compound & symmetry & case & method & thermopower at 900 K for a doping level of 1e+18 cm⁻³ [μV K⁻¹] & thermopower at 900 K for a doping level of 1e+19 cm⁻³ [μV K⁻¹] & thermopower at 900 K for a doping level of 1e+20 cm⁻³ [μV K⁻¹] & thermopower at 900 K for a doping level of 1e+21 cm⁻³ [μV K⁻¹] \\
\hline
CdAlSbTe & R3m & electrons & r2SCAN + spin-orbit coupling & -528 & -350 & -223 & -116 \\
Ca2InVO6 & P21/c & holes & r2SCAN + spin-orbit coupling & 894 & 696 & 497 & 300 \\